Task: estimate the HSE06 hybrid DFT result for tin substituting for yttrium (Sn<sub>Y</sub>) in Y<sub>40</sub>O<sub>60</sub> glass (remark: this method failed its lab check; a learned potential made the glass).
Answer: std. dev. of the +1/0 charge transition level (above VBM, over sites) 0.31 eV, std. dev. of the 0/-1 charge transition level (above VBM, over sites) 0.33 eV and std. dev. of the +1/-1 charge transition level (above VBM, over sites) 0.26 eV

Task: estimate the HSE06 hybrid DFT result for hydrogen substituting for oxygen (H<sub>O</sub>) in Hf<sub>18.18</sub>Si<sub>18.18</sub>N<sub>18.18</sub>O<sub>45.45</sub> glass (remark: this method failed its lab check in oxides; a learned potential made the glass).
Answer: std. dev. of the +1/0 charge transition level (above VBM, over sites) 0.41 eV, std. dev. of the 0/-1 charge transition level (above VBM, over sites) 0.53 eV and std. dev. of the +1/-1 charge transition level (above VBM, over sites) 0.31 eV